Calculated properties

[DFT-r2SCAN] La4PdIn3 (P4/mmm): formation energy from the elements = -0.66 eV atom⁻¹
[DFT-r2SCAN] CdVO3Cl (Pnma): formation energy from the elements = -2.07 eV atom⁻¹